Task: estimate the r²SCAN+rVV10 result for monoclinic Tl3Ce2NdS6 (thallium cerium neodymium sulfide) in C2/m.
Answer: total magnetic moment without the Nd 4f contribution 2 μB per formula unit and magnetic polarization J without the 4f moments of neodymium 0.069 T